Simulation summary

r²SCAN predicts that TlPuO(AsO4) in C2/c has an electron density of states mass of 8.1 m_e, an effective density of conduction states at 300 K of 5.8e+20 per cm³, a distance to the next conduction band of its spin of 0.13 eV, a distance to the conduction bottom of the other spin of 1.36 eV, a hole mass of 6.1 m_e and a hole density of states mass of 11 m_e.

r2SCAN+U predicts that AlTi2O4 in I-4 has an electron density of states mass of 3.0 m_e, an effective density of conduction states at 300 K of 1.3e+20 per cm³, a distance to the next conduction band of its spin of 0.09 eV, a hole mass of 11 m_e, a hole density of states mass of 16 m_e and an effective density of valence states at 300 K of 1.7e+21 per cm³.

r2SCAN+rVV10 predicts that RbTlTeSe4 in Cm has an electron density of states mass of 0.72 m_e, an effective density of conduction states at 300 K of 1.5e+19 per cm³, a distance to the next conduction band of 0.62 eV, a hole mass of 0.79 m_e, a hole density of states mass of 2.0 m_e and an effective density of valence states at 300 K of 6.8e+19 per cm³.

r²SCAN gives Cs2Al2Sb2O7 in P-3m1 an electron density of states mass of 1.2 m_e, an effective density of conduction states at 300 K of 3.5e+19 per cm³, a distance to the next conduction band of 1.23 eV, a hole mass of 10 m_e, a hole density of states mass of 24 m_e and an effective density of valence states at 300 K of 3e+21 per cm³.

r²SCAN gives Er2Cu2O5 in Pna21 an electron density of states mass of 12 m_e, an effective density of conduction states at 300 K of 9.9e+20 per cm³, a distance to the next conduction band of its spin of 0.00 eV, a hole mass of 12 m_e, a hole density of states mass of 11 m_e and an effective density of valence states at 300 K of 8.8e+20 per cm³.

r2SCAN+rVV10 predicts that Cs3Np3ZrSe8 in R-3m has an electron density of states mass of 0.31 m_e, an effective density of conduction states at 300 K of 4.2e+18 per cm³, a distance to the next conduction band of its spin of 0.23 eV, a distance to the conduction bottom of the other spin of 0.30 eV, a hole mass of 1.1 m_e and a hole density of states mass of 1.7 m_e.

r²SCAN gives CuPdF4 in Pc an electron density of states mass of 8.8 m_e, an effective density of conduction states at 300 K of 6.6e+20 per cm³, a distance to the next conduction band of its spin of 0.41 eV, a hole mass of 5.4 m_e, a hole density of states mass of 5.3 m_e and an effective density of valence states at 300 K of 3e+20 per cm³.

r2SCAN+U gives CoMnGaO4 in P4122 an electron density of states mass of 4.0 m_e, an effective density of conduction states at 300 K of 2e+20 per cm³, a distance to the next conduction band of its spin of 0.00 eV, a hole mass of 6.5 m_e, a hole density of states mass of 7.4 m_e and an effective density of valence states at 300 K of 5.1e+20 per cm³.

In the lab, ZnS (phase not stated) shows a hole mass of 0.59 m_e. r²SCAN predicts that zinc sulfide in P3m1 has an electron density of states mass of 0.20 m_e, an effective density of conduction states at 300 K of 2.3e+18 per cm³, a distance to the next conduction band of 0.02 eV, a hole mass of 1.2 m_e, a hole density of states mass of 2.0 m_e and an effective density of valence states at 300 K of 7.2e+19 per cm³.

r2SCAN+rVV10 gives C10H8CdN6Se2 in P21/c an electron density of states mass of 8.0 m_e, an effective density of conduction states at 300 K of 5.6e+20 per cm³, a distance to the next conduction band of 0.00 eV, a hole mass of 2.6 m_e, a hole density of states mass of 2.4 m_e and an effective density of valence states at 300 K of 9.5e+19 per cm³.

r2SCAN+rVV10 predicts that Rb2CuBr4 in P4/mmm has an electron density of states mass of 15 m_e, an effective density of conduction states at 300 K of 1.5e+21 per cm³, a distance to the next conduction band of its spin of 2.47 eV, a hole mass of 3.1 m_e, a hole density of states mass of 6.6 m_e and an effective density of valence states at 300 K of 4.3e+20 per cm³.

r²SCAN predicts that MgZn3O4 in Cm has an electron density of states mass of 0.25 m_e, an effective density of conduction states at 300 K of 3.2e+18 per cm³, a distance to the next conduction band of 4.36 eV, a hole mass of 2.1 m_e, a hole density of states mass of 2.9 m_e and an effective density of valence states at 300 K of 1.2e+20 per cm³.